L12 CrPt<sub>3</sub> (Pm-3m) (-1.5% biaxial strain in the (001) plane) was studied in HSE06 hybrid DFT, where its average DOS within approximately ±0.2 eV of the Fermi level equals 0.642 states/eV per atom, its electron spin polarization in an energy window around E<sub>F</sub> equals 18.14 %, its largest local spin magnetic moment μ<sub>spin</sub> equals 3.411 μ_B, its energy difference ΔE with respect to the unstrained lattice equals -6.480 meV atom⁻¹ and its average in-plane stress (tensile positive) equals -5.197 GPa. In experiments on unstrained CrPt3 (Pm-3m), the ordered moment is 2.22 μB (for Cr, 300 K, ordered alloy).

Within DFT (PBEsol), a (110) surface slab of MnTa (about 13 Å thick) is found to have an average DOS within approximately ±0.2 eV of the Fermi level of 0.850 states/eV per atom.

Within r2SCAN-L, FeMn<sub>3</sub>Ni<sub>4</sub> (I4/mmm) is found to have an average DOS within approximately ±0.2 eV of the Fermi level of 0.615 states/eV per atom, an electron spin polarization in an energy window around E<sub>F</sub> of -49.07 % and a largest local spin magnetic moment μ<sub>spin</sub> of 3.527 μ_B.

Ag<sub>3</sub>V (P6<sub>3</sub>/mmc) was studied in DFT-LDA, where its average DOS within approximately ±0.2 eV of the Fermi level equals 1.055 states/eV per atom and its largest local spin magnetic moment μ<sub>spin</sub> equals 2.457 μ_B.

Within HSE06 hybrid DFT, PtTa (P4/nmm) (-3% biaxial strain in the (100) plane) is found to have an average DOS within approximately ±0.2 eV of the Fermi level of 0.371 states/eV per atom, an average Fermi velocity of 6.664 10⁵ m/s, an energy difference ΔE with respect to the unstrained lattice of 24.74 meV atom⁻¹ and an average in-plane stress (tensile positive) of -8.038 GPa.

SnTi<sub>2</sub> (I4/mmm) (+1.2% shear strain between [001] and [100]) was studied in DFT (PBEsol), where its average DOS within approximately ±0.2 eV of the Fermi level equals 1.066 states/eV per atom, its average Fermi velocity equals 1.906 10⁵ m/s, its energy difference ΔE with respect to the unstrained lattice equals 0.772 meV atom⁻¹ and its stress in shear equals 1.159 GPa.

Within TM, CoIrRu (P3m1) is found to have an average DOS within approximately ±0.2 eV of the Fermi level of 0.975 states/eV per atom, an electron spin polarization in an energy window around E<sub>F</sub> of -5.97 % and a largest local spin magnetic moment μ<sub>spin</sub> of 1.726 μ_B.

CoHf<sub>2</sub> (I4/mcm) was studied in r2SCAN meta-GGA, where its average DOS within approximately ±0.2 eV of the Fermi level equals 0.939 states/eV per atom.